DFT results

Task: estimate the r2SCAN meta-GGA result for Ca₃MgGa₂ (space group P4/mmm, No. 123).
Answer: 11 component of the elastic stiffness tensor in Voigt notation 52.5 GPa, 12 component of the elastic stiffness tensor in Voigt notation 25.5 GPa, 13 component of the elastic stiffness tensor in Voigt notation 28.4 GPa, 33 component of the elastic stiffness tensor in Voigt notation 43.3 GPa, 44 component of the elastic stiffness tensor in Voigt notation 39.4 GPa and 66 component of the elastic stiffness tensor in Voigt notation 31.0 GPa